Computed values

HoFe4Al8 in I4/mmm, (110) surface, ending in 2 Fe over 2 Al and, on the other side, ending in 2 Al over 2 Al and HoFe2 by r²SCAN -> mean specific surface energy 2.00 J m-2, azimuthally averaged mean surface stress (tensile > 0) 0.9 N/m
Zr6ON2 in Pnnm, (001) surface, ending in Zr2O over Zr2N and, on the other side, ending in Zr2N over Zr2N by r²SCAN -> mean specific surface energy 1.94 J m-2, azimuthally averaged mean surface stress (tensile > 0) 1.0 N/m